- YBiV2O8 (I-4): r2SCAN+rVV10 total spin moment 0.00 μB per formula unit
- half-Heusler MnIrSn: revPBE (remark: in its own antiferromagnetic order) net moment 0.00 μB/formula unit
- rhombohedral Ba2SrWO6 (R-3): r2SCAN+rVV10 net moment 0.00 μB/formula unit
- orthorhombic CoMnFeS4 (Imma): PBE (remark: not the ground state) total spin moment 4.39 μB/formula unit
- tetragonal InTaN2 (I-42d): r2SCAN+rVV10 total spin moment 0.00 μB per formula unit
- TmMg9 (P4/m): r2SCAN (remark: 4f moments left out) total spin moment 0.00 μB per formula unit
- tetragonal Cu2TeSe (P-4m2): r2SCAN total magnetic moment per formula unit 0.00 μB
- monoclinic CrSO4F (C2/c): r2SCAN net moment 0.00 μB per formula unit
- monoclinic Sr2CoAl2O6 (C2/m): PBEsol+SOC (remark: another spin order may be lower) magnetic moment 3.00 μB/formula unit
- monoclinic SrAg2SnO4 (C2/c): r2SCAN magnetic moment per formula unit 0.00 μB
- orthorhombic SrWON2 (Pca2_1): r2SCAN+rVV10 net moment per formula unit 0.00 μB
- Ba2SrMoO6 (C2/m): r2SCAN net moment per formula unit 0.00 μB
- monoclinic Cu2ZnGeO4 (Pc): HSE06 magnetic moment per formula unit 0.00 μB
- trigonal K3P7 (P31m): r2SCAN total magnetic moment per formula unit 0.00 μB
- orthorhombic MnInCd (Pmmm): PBEsol net moment 0.00 μB/formula unit
- Ti16N19 (Fmmm): r2SCAN net magnetic moment 0.00 μB/formula unit
- cubic Cs2Sn2Te3 (I2_13): r2SCAN+rVV10 total spin moment per formula unit 0.00 μB
- monoclinic Ti2GeO6 (Cc): r2SCAN total spin moment 0.00 μB/formula unit
- Sc6Ni2Si (Immm): r2SCAN net moment 0.00 μB/formula unit
- tetragonal Nb7V2O10 (P4/mmm): r2SCAN+U total magnetic moment per formula unit 0.00 μB
- orthorhombic Mg2AsN3 (Cmc2_1): rev-vdW-DF2 net moment per formula unit 0.00 μB
- CsRb2BaBi4O12 (P4/mmm): r2SCAN+rVV10 net moment per formula unit 0.00 μB
- SrAg2O2 (P41212): r2SCAN magnetic moment per formula unit 0.00 μB
- NiAs-type MgTe: PBEsol magnetic moment 0.00 μB/formula unit
- rhombohedral Ti3VO6 (R3): r2SCAN total spin moment 1.00 μB per formula unit
- rhombohedral Mn2GaB6 (R-3m): PBEsol (remark: another spin order may be lower) total spin moment 4.86 μB per formula unit
- rhombohedral (H3O)2Sr(SO4)2 (R-3): r2SCAN+rVV10 magnetic moment per formula unit 0.00 μB
- orthorhombic Y15WPt16P16 (Fmm2): r2SCAN (remark: the magnetic order is undecided) total spin moment per formula unit 1.04 μB
- NaBa14GdNi16O32 (Pm): r2SCAN+U (remark: the magnetic order is undecided) net moment per formula unit 7.00 μB
- monoclinic LiAuS2 (C2/m): r2SCAN net magnetic moment 0.00 μB per formula unit
- trigonal Ag4Te5Se3 (P-3m1): r2SCAN+rVV10 magnetic moment 0.00 μB/formula unit
- trigonal MnN2Se2 (P-3m1): vdW-DF-cx (remark: another spin order may be lower) total magnetic moment 2.79 μB per formula unit